Compound  Space group  Theory  Result  observed
MgTiIrGa  F-43m  DFT (r2SCAN)  highest phonon frequency 355 cm-1; mean phonon frequency 192 cm-1; Debye temperature of the mean phonon frequency 369 K; widest phonon gap 58 cm-1; zero point energy 35.7 meV/atom; isochoric specific heat at 298 K 0.274 J/(g K)  -
SrAs  P-62m  r2SCAN+rVV10  highest phonon frequency 244 cm-1; mean phonon frequency 126 cm-1; Debye temperature of the mean phonon frequency 243 K; widest phonon gap 21 cm-1; zero point energy 23.5 meV/atom; isochoric specific heat at 298 K 0.297 J/(g K)  -
Al(SeO4)F  C2/c  DFT (r2SCAN)  highest phonon frequency 1017 cm-1; highest longitudinal phonon frequency at gamma 1017 cm-1; mean phonon frequency 442 cm-1; Debye temperature of the mean phonon frequency 849 K; widest phonon gap 188 cm-1; zero point energy 82.3 meV/atom  -
SrVO3  P-1  r2SCAN+U  highest phonon frequency 881 cm-1; highest longitudinal phonon frequency at gamma 881 cm-1; mean phonon frequency 346 cm-1; Debye temperature of the mean phonon frequency 664 K; widest phonon gap 50 cm-1; zero point energy 64.3 meV/atom  -
Mg14CdZnO16  P4/mmm  DFT (r2SCAN)  highest phonon frequency 721 cm-1; highest longitudinal phonon frequency at gamma 709 cm-1; mean phonon frequency 374 cm-1; Debye temperature of the mean phonon frequency 717 K; widest phonon gap 23 cm-1; zero point energy 69.5 meV/atom  -
MgV2O2F6  P1  r2SCAN+U  highest phonon frequency 963 cm-1; highest longitudinal phonon frequency at gamma 963 cm-1; mean phonon frequency 344 cm-1; Debye temperature of the mean phonon frequency 660 K; widest phonon gap 172 cm-1; zero point energy 64.0 meV/atom  -
BeO  P63/m  DFT (r2SCAN)  highest phonon frequency 1130 cm-1; highest longitudinal phonon frequency at gamma 1130 cm-1; mean phonon frequency 617 cm-1; Debye temperature of the mean phonon frequency 1183 K; widest phonon gap 0 cm-1; zero point energy 114.7 meV/atom  BeO (P63mc): Debye temperature = 1173 K; BeO (wurtzite (bromellite), P63mc): zone-centre LO phonon = 1095 cm⁻¹ (A1)
BaSrTe4  P4/nbm  r2SCAN+rVV10  highest phonon frequency 182 cm-1; mean phonon frequency 91 cm-1; Debye temperature of the mean phonon frequency 175 K; widest phonon gap 27 cm-1; zero point energy 17.0 meV/atom; isochoric specific heat at 298 K 0.200 J/(g K)  -